First-principles data

Within PBEsol+DMFT, perovskite CaNbO$_3$ is found to have a γ$_{el}$ of 7.230 mJ/(mol K²).
Within DFT (r2SCAN), NbNi$_2$Si$_2$ (space group I4/mmm) is found to have a wavenumber of the lowest-lying optical phonon at the Brillouin zone centre (negative if imaginary) of 158.2 1/cm, an average linear CTE at 300 K of 8.135 ×10⁻⁶ K⁻¹, a mean Gruneisen parameter ⟨γ⟩ (300 K) of 1.794, a C$_p$ at 300 K of 110.20 J/(mol K) and an entropy at 298.15 K of 121.60 J/(mol K).
Within DFT (r2SCAN), Sc$_{11}$Mg$_9$Pt$_4$ (space group Cmmm) is found to have an energy above hull (E$_{hull}$) of 12 meV/atom, a cohesive energy E$_c$ of 3.96 eV atom⁻¹, a Fermi-level density of states of 0.91 per eV per atom, a bare Sommerfeld coefficient of 51.1 mJ/(mol K²), a theoretical density of 4.81 g cm⁻³ and an energy of formation including the spin-orbit interaction of -0.525 eV atom⁻¹.
Within DFT (r2SCAN), BaIrZn$_2$Ga (space group P4/mmm) is found to have an energy above hull (E$_{hull}$) of 0.0 meV/atom, a cohesive energy E$_c$ of 3.51 eV atom⁻¹, a Fermi-level density of states of 0.28 per eV per atom, a bare Sommerfeld coefficient of 3.30 mJ/(mol K²), a theoretical density of 7.66 g cm⁻³ and an energy of formation including the spin-orbit interaction of -0.517 eV atom⁻¹.
ZrTi2Mn (space group P4/mmm) was studied in DFT (r2SCAN), where its energy above hull (E$_{hull}$) equals 60 meV/atom, its cohesive energy E$_c$ equals 4.58 eV atom⁻¹, its Fermi-level density of states equals 1.05 per eV per atom, its bare Sommerfeld coefficient equals 9.88 mJ/(mol K²) and its theoretical density equals 6.04 g cm⁻³.
Au$_3$SiBi (space group Pmn2$_1$) was studied in DFT (r2SCAN), where its energy above hull (E$_{hull}$) equals 55 meV/atom, its cohesive energy E$_c$ equals 3.40 eV atom⁻¹, its Fermi-level density of states equals 0.21 per eV per atom, its bare Sommerfeld coefficient equals 2.45 mJ/(mol K²), its theoretical density equals 12.65 g cm⁻³ and its energy of formation including the spin-orbit interaction equals 0.054 eV atom⁻¹.
Within PBEsol+DMFT, Mn$_2$Cr$_3$WB$_8$ (space group C2) is found to have a γ$_{el}$ of 70.67 mJ/(mol K²).
Within r2SCAN+rVV10, CsAgCl$_2$ (space group P4/nmm) is found to have a C$_V$,m at 50 K of 58.4 J/(mol K), a C$_V$,m at 100 K of 82.0 J/(mol K), a C$_V$,m at 200 K of 94.4 J/(mol K), a C$_V$,m at 298 K of 97.2 J/(mol K), a C$_V$,m at 600 K of 99.2 J/(mol K) and a C$_V$,m at 1000 K of 99.6 J/(mol K).
Sc$_4$Pd$_3$Ag (space group P4/mmm) was studied in DFT (r2SCAN), where its energy above hull (E$_{hull}$) equals 0.0 meV/atom, its cohesive energy E$_c$ equals 4.66 eV atom⁻¹, its Fermi-level density of states equals 0.60 per eV per atom, its bare Sommerfeld coefficient equals 11.36 mJ/(mol K²) and its theoretical density equals 6.86 g cm⁻³.
Within DFT (r2SCAN), AgPdTe (space group F-43m) is found to have an energy above hull (E$_{hull}$) of 69 meV/atom, a cohesive energy E$_c$ of 3.27 eV atom⁻¹, a Fermi-level density of states of 0.47 per eV per atom, a bare Sommerfeld coefficient of 3.33 mJ/(mol K²), a theoretical density of 8.79 g cm⁻³ and an energy of formation including the spin-orbit interaction of -0.178 eV atom⁻¹.
Magnéli phase V$_6$O$_{11}$ was studied in DFT (r2SCAN), where its energy above hull (E$_{hull}$) equals 0.0 meV/atom, its cohesive energy E$_c$ equals 6.15 eV atom⁻¹, its Fermi-level density of states equals 0.27 per eV per atom, its bare Sommerfeld coefficient equals 10.7 mJ/(mol K²) and its theoretical density equals 4.72 g cm⁻³.
Ce$_3$ThPu$_2$N$_6$ (space group C2/m) was studied in DFT (r2SCAN), where its energy above hull (E$_{hull}$) equals 17 meV/atom, its cohesive energy E$_c$ equals 6.09 eV atom⁻¹, its Fermi-level density of states equals 0.72 per eV per atom, its bare Sommerfeld coefficient equals 20.3 mJ/(mol K²), its theoretical density equals 10.44 g cm⁻³ and its energy of formation including the spin-orbit interaction equals -1.673 eV atom⁻¹.
WMn4Ru (space group F-43m) was studied in DFT (r2SCAN), where its energy above hull (E$_{hull}$) equals 237 meV/atom, its cohesive energy E$_c$ equals 4.39 eV atom⁻¹, its Fermi-level density of states equals 0.80 per eV per atom, its bare Sommerfeld coefficient equals 11.34 mJ/(mol K²), its theoretical density equals 11.09 g cm⁻³ and its energy of formation including the spin-orbit interaction equals 0.141 eV atom⁻¹.
Mg$_3$HfNi$_8$ (space group R3m) was studied in DFT (r2SCAN), where its energy above hull (E$_{hull}$) equals 4 meV/atom, its cohesive energy E$_c$ equals 4.33 eV atom⁻¹, its Fermi-level density of states equals 0.76 per eV per atom, its bare Sommerfeld coefficient equals 21.6 mJ/(mol K²), its theoretical density equals 7.73 g cm⁻³ and its energy of formation including the spin-orbit interaction equals -0.271 eV atom⁻¹.
Ba$_3$Ta$_4$O$_{12}$ (space group Im-3m) was studied in r2SCAN, harmonic, at constant volume, where its molar heat capacity at constant volume at 298 K (harmonic, r²SCAN) equals 380 J/(mol K).
Within r2SCAN+rVV10, Ag$_3$ReBr$_6$Cl$_2$ (space group C2/m) is found to have an energy above hull (E$_{hull}$) of 40 meV/atom, a cohesive energy E$_c$ of 2.88 eV atom⁻¹, a Fermi-level density of states of 0.38 per eV per atom, a bare Sommerfeld coefficient of 10.7 mJ/(mol K²), a theoretical density of 5.55 g cm⁻³ and an energy of formation including the spin-orbit interaction of -0.459 eV atom⁻¹.